Computed values

Crystal  Space group  Theory  Result
InAl4BP6  Cm, monoclinic  PET-MAD-S 1.6 (machine-learned potential)  volume of the unit cell (24 atoms) 475.4 Å³
TiO2(B)  C2/m, monoclinic  AM05  volume of the unit cell 285.6 Å³; number of formula units Z 8
Sn3Si5  R3m, rhombohedral  r2SCAN+rVV10+SOC  volume of the unit cell (hexagonal axes) 603.4 Å³; number of formula units Z 3; volume per atom 25.14 Å³
C4H8N2O2Te  P-1, triclinic  HSE06+D3  volume of the unit cell 358.0 Å³; number of atoms in the cell 34
Sn4PbTe5  I4/mmm, tetragonal  PET-OMat-S (machine-learned potential)  volume of the unit cell (Z = 2) 668.5 Å³
α-HgCrO4  -  DFT (r2SCAN)  volume of the unit cell 346.6 Å³; number of atoms in the cell 24; volume per atom 14.44 Å³
Ti2HfMo2  R-3m, rhombohedral  DFT (r2SCAN)  volume of the unit cell (hexagonal axes) 258.6 Å³; number of atoms in the cell 15
Mn3Fe4  I4/mmm, tetragonal  MACE-MPA-0 (machine-learned potential)  volume of the unit cell 156.7 Å³; number of formula units Z 2
Pt2Pd2Hg  Immm, orthorhombic  DFT (r2SCAN)  volume of the unit cell (Z = 2) 160.3 Å³
AgGe4Te5  I4/mmm, tetragonal  r2SCAN+rVV10  volume of the unit cell (Z = 2) 511.2 Å³
GeSiC  I-4m2, tetragonal  PET-OMAD-S (machine-learned potential)  volume of the unit cell 166.2 Å³; number of atoms in the cell 12
W3N  P6322, hexagonal  MS-B86bl  volume of the unit cell (Z = 2) 105.5 Å³
Fe8Co2AlSn  I4/mmm  hybrid DFT (HSE06)  volume of the unit cell (24 atoms) 314.1 Å³
SnSiO4  P21/c, monoclinic  PET-OMat-S (machine-learned potential)  volume of the unit cell 113.3 Å³; number of formula units Z 2
Hf3Zn2Ga  P4/mmm, tetragonal  DFT-PBEsol  volume of the unit cell 104.4 Å³; number of atoms in the cell 6
La3Zn2Ga  P4/mmm  DFT-PBEsol  volume of the unit cell (6 atoms) 151.3 Å³
L12 Pt3Sn  -  SevenNet-0 (machine-learned potential)  volume of the unit cell 67.10 Å³; number of atoms in the cell 4
In2O3  Pnma  MACE-MPA-0 (machine-learned potential)  volume of the unit cell 250.6 Å³; number of atoms in the cell 20; volume per atom 12.53 Å³
Sr2Ir2GaSn  P4mm  PET-OMAD-S (machine-learned potential)  volume of the unit cell 143.8 Å³; number of formula units Z 1
Na4AuBr2Cl  P2/m  DFT (LDA)  volume of the unit cell 187.1 Å³; number of formula units Z 1; volume per atom 23.39 Å³
Na2Zn3(SeO3)4  C2/c, monoclinic  hybrid DFT (HSE06)  volume of the unit cell (84 atoms) 1243 Å³
Mo3Sb2  R-3m  DFT-PBE  volume of the unit cell (hexagonal axes, Z = 6) 592.5 Å³; volume per atom 19.75 Å³
Ta4C3  R3m, rhombohedral  DFT-PBEsol  volume of the unit cell (hexagonal axes, 21 atoms) 254.8 Å³
ThSe3  P21/m  r2SCAN+rVV10  volume of the unit cell 232.5 Å³; number of atoms in the cell 8